First-principles data

Rb<sub>7</sub>Na<sub>3</sub>Er<sub>4</sub>(IO<sub>3</sub>)F<sub>21</sub> (R3m) was studied in r2SCAN+rVV10, where its density equals 4.80 g/cm³ and its energy above competing phases equals 38 meV/atom. CeInGa2I6 (R3) was studied in r2SCAN+U, where its energy above hull equals 85 meV/atom and its density equals 4.35 g/cm³.